Simulation summary

Q: What does r²SCANh give for Lu4Ta11ReO36 (P1) (remark: the magnetic order is undecided)?
A: The net magnetic moment is 2.00 μB/formula unit.

Task: estimate the DFT (r2SCAN) result for ZnTiNb2O8 (C2/c).
Answer: magnetic moment per formula unit 0.00 μB

Task: estimate the r²SCAN+rVV10 result for rock-salt tin monoarsenide (Fm-3m, #225).
Answer: magnetic moment 0.00 μB per formula unit

Q: What does DFT (r2SCAN) give for CoRh2Te4 (Fd-3m, #227)?
A: The total spin moment per formula unit is 0.00 μB.

Q: What does DFT (r2SCAN) give for TlNb4O5F (P4/mmm, #123)?
A: The total moment μ_tot is 0.00 μB per formula unit.

Task: estimate the DFT (PBE) result for W2Os (I4/mcm, #140).
Answer: total spin moment 0.00 μB/formula unit

Q: What does DFT (PBE) give for cesium palladium(IV) bromide (Fm-3m, #225)?
A: The net moment is 0.00 μB/formula unit.

Task: estimate the DFT (PBEsol) result for La2YMg2 (I4/mmm, #139).
Answer: magnetic moment 0.00 μB/formula unit

Q: What does DFT (r2SCAN) give for rock-salt ZnO (Fm-3m)?
A: The net moment m per formula unit is 0.00 μ_B.

Q: What does r²SCAN+U give for K2InMoF6 (Pmmn, #59)?
A: The magnetic moment is 3.0 μB/formula unit.

Q: What does DFT (r2SCAN) give for TaCo2Pd (P4/mmm, #123)?
A: The total magnetic moment is 0.89 μB per formula unit.

Task: estimate the DFT (r2SCAN) result for Sr2AsCl (R-3m, #166).
Answer: net magnetic moment 0.00 μB per formula unit